When tetragonal LuAcCl6 (P42/m, No. 84) is calculated with r²SCAN+rVV10, the unit cell volume (Z = 2) is 484.3 Å³ and the volume per atom is 30.27 Å³.

We ran DFT-PBE on tetragonal Au3AsSe4 (I-42m, No. 121) and found that its unit cell volume (16 atoms) is 423.6 Å³.